## Sn2BeMgP4 (I-4)
full matrix elements in PBEsol, on HSE06's bands results
mobility of holes computed using the full matrix elements: 190 cm²/(V s)